Be4Hf10HgSi8Ta2Te4 [C2/m] / r2SCAN+rVV10 / density: 9.46 g/cm³ / cohesive energy: 5.85 eV/atom / states at Fermi level: 0.263 per eV per atom
CoNb2 [I4/mcm] / r2SCAN / resistivity times mean free path along worst axis: 13.2 ×10⁻¹⁶ Ω m²
Co2Sc2Ta [Immm] / r2SCAN / quadrupole coupling size (Ta): 2104 MHz / highest NQR line (Ta): 432 MHz / field gradient Vzz (Co): 0.78 ×10²¹ V/m² / field gradient's asymmetry (Co): 0.66 / quadrupole coupling size (Co): 7.95 MHz / highest NQR line (Co): 1.62 MHz
Si5Y2 [P4/mmm] / r2SCAN / volume: 19.9 Å³/atom
ordered Hf0.5Zr0.5O2 [Pc], La-F pair (La(Hf)–F(O)), an ordered alloy / HSE06 / binding energy (positive if they attract) (Fermi level at mid-gap): 0.34 eV / binding energy (positive if they attract) (Fermi level at the conduction band's bottom): 0.40 eV / binding energy (positive if they attract) (between neutral defects): 4.86 eV
ordered CaS0.5Se0.5 [P4/mmm], on the lattice of Sr2SSe / B3PW91 / computed smallest direct gap: 3.907 eV
Hf4Sb2VZr2 [Amm2] / PBEsol / density of states within about 0.4 eV of the Fermi level: 0.805 states/eV per atom / shear modulus (Hill average): 46.89 GPa / Young's modulus (Hill average): 124.4 GPa / highest zone-centre vibration of the computed cell: 269.8 cm⁻¹ / energy of mixing from Zr6VSb2 and Hf6VSb2 in the P-62m structure: 19.80 meV/atom / Poisson's ratio (Hill average): 0.326
KSmO2 [P63/mmc] / r2SCAN+rVV10 / density: 5.46 g/cm³ / energy above competing phases: 5 meV/atom [observed: KSmO2 (α-NaFeO2 type, R-3m): density 5.45 g/cm³ (X-ray density)]
AlBaFO4Sr2 [I4/mcm] / r2SCAN / electron Frohlich coupling: 3.98 / electron polaron binding: 223 meV / electron polaron mass: 3.0 m_e / hole Frohlich coupling: 5.59 / mean longitudinal polar phonon: 53 meV
Ce2MnRuSi2 [P-4m2] / r2SCAN / density of states within about 0.2 eV of the Fermi level: 1.361 states/eV per atom
LaOS [Cmce] / r2SCAN + SOC / undoped conductivity over relaxation time (900 K): 0.00028 ×10¹⁸ per Ω m s
Pt3Rh2 [I4/mmm] / r2SCAN / bulk modulus: 262 GPa
RhPd4Cu5 [P4/mmm] / r2SCAN / states at the Fermi level per eV per atom of its element (Rh 4d): 1.48 / states at the Fermi level per eV per atom of its element (Pd 4d): 0.43 / states at the Fermi level per eV per atom of its element (Cu 3d): 0.34
F7Tl3W [R3m] / r2SCAN+U / shear modulus: 8.6 GPa / Young's modulus: 23.7 GPa / Poisson ratio: 0.38 / density: 7.56 g/cm³ / hydrostatic bulk modulus: 32.0 GPa / universal anisotropy index: 3.8
layered perovskite Ag2La2O10Ti3 / HSE06 / computed least direct gap: 3.73 eV / computed band gap with spin-orbit coupling: 3.32 eV
W1−xNbx (x = 0.75) [Im-3m], substitutionally disordered alloy / r2SCAN / mixing energy: -15.5 meV/atom / interaction parameter: -0.082 eV per shared site / density: 11.04 g/cm³ / volume above Vegard's law: -0.5 %